| formula | symmetry | system | functional | result |
|---|---|---|---|---|
| magnesium zinc sulfide MgZn$_{2}$S$_{3}$ | P3m1 | -0.5% isotropic strain within the (0001) plane | PBEsol on HSE06 bands + SOC | electron mobility at 300 K (mean over directions) 352.1 cm²/(V s); electron mobility at 300 K (in the strained plane, on average) 356.2 cm²/(V s); electron mobility at 300 K (normal to the strained plane) 343.7 cm²/(V s); hole mobility at 300 K (mean over directions) 23.43 cm²/(V s); hole mobility at 300 K (in the strained plane, on average) 32.09 cm²/(V s); hole mobility at 300 K (normal to the strained plane) 6.123 cm²/(V s) |
| BaSrAuP | F-43m | - | PBEsol on HSE06 bands + SOC | electron mobility at 300 K (mean over directions) 385.7 cm²/(V s); hole mobility at 300 K (mean over directions) 130.3 cm²/(V s) |